Computed values

tetragonal AuPtPd2 in P4/mmm, tetragonal by r²SCAN => formation energy -0.05 eV per atom
hexagonal LaSH in P-6m2, hexagonal, P = 9 GPa by PBEsol+D3(BJ) => conduction-band effective mass 0.34 m0
tetragonal WV8 in I4/mmm, tetragonal by r²SCAN => (ρλ)_max (worst transport axis) 10.8 ×10⁻¹⁶ Ω m²
orpiment (arsenic(III) sulfide), F on the S site (F_{S}), at (0.06, 0.71, 0.12), Wyckoff 4e, for the growth condition that minimizes the defect's E_f by r2SCAN+rVV10 with HSE06 band edges => energy of formation for net charge +1 with the electron chemical potential at the VBM -0.11 eV, energy of formation for net charge 0 with the electron chemical potential at the VBM 1.19 eV, energy of formation for net charge -1 with the electron chemical potential at the VBM 3.11 eV
monoclinic MoNpSr2O6 in P2_1/c, monoclinic by r2SCAN+U => distance to the convex hull 33 meV atom⁻¹, volumetric mass density 7.02 g/cm^3
Bi4Ta2O11 in P-1, W on Ta's site, site 2i at 0.41 0.2 0.69 by DD-RSH-CAM => (0/+1) level relative to the valence band maximum 3.21 eV, donor ionization energy (0/+1) 1.46 eV, acceptor ionization energy (-1/0) 3.64 eV, (-1/0) level's depth below the conduction band minimum 1.03 eV
cubic AlPdSc4 in F-43m, cubic by r²SCAN => Al quadrupolar coupling constant CQ (absolute value) 5.32 MHz, highest nuclear quadrupole resonance frequency of aluminum 1.60 MHz
monoclinic AuAgCu in P2_1/m, monoclinic by r²SCAN => reflectance at 450 nm 55 %, reflectance at 550 nm 65 %, reflectance at 633 nm 77 %, reflectance at 650 nm 79 %
monoclinic potassium heptafluoroprotactinate(V) in C2/c, monoclinic by r²SCAN => principal EFG component Vzz at the K site -1.43 ×10²¹ V/m², (Vxx − Vyy)/Vzz at the K site 0.84, K quadrupolar coupling constant CQ (absolute value) 2.08 MHz, highest nuclear quadrupole resonance frequency of potassium 1.16 MHz, principal EFG component Vzz at the Pa site 48.0 ×10²¹ V/m², (Vxx − Vyy)/Vzz at the Pa site 0.32
triclinic C18H24CuN6O6 in P-1, triclinic by r2SCAN+rVV10 => magnetic moment at the Cu site 0.61 Bohr magnetons
amorphous HfO2, H on O's site, mean over sites, Fermi level at the valence band's top, against H2 molecules and O2 molecules by HSE06 (remark: this method failed its lab check; a learned potential made the glass) => formation energy of the defect with charge +1 0.80 eV, formation energy of the defect with charge 0 5.63 eV
cubic InIrFeTi in F-43m, cubic by r²SCAN => lowest zone-center optical phonon frequency (negative if imaginary) 193.2 cm^-1
hexagonal Li2O2 in P63/mmc, N on O's site, in equilibrium with the phases into which the crystal would decompose by r2SCAN with HSE06 band edges => formation energy with the Fermi level at midgap 3.67 eV
tetragonal AlPdMg5 in P4/mmm, tetragonal by r²SCAN => Pd 4d PDOS at EF (states/eV/Pd atom) 0.073, Al 3p PDOS at EF (states/eV/Al atom) 0.81
rhombohedral TaK3SeTe3 in R3m, rhombohedral, +1.6% [1-100] uniaxial strain by PBEsol => strain energy -0.253 meV atom⁻¹, tension-positive uniaxial stress -0.137 GPa
ilmenite-type zinc metastannate, ε_biax = -3% in the (0001) plane by PBEsol => lowest zone-center optical phonon frequency (negative if imaginary) 122.3 cm^-1, ε∞ (isotropic average) 4.687, static refractive index n(0) averaged over directions 2.165, signed birefringence (nε − nω) -0.038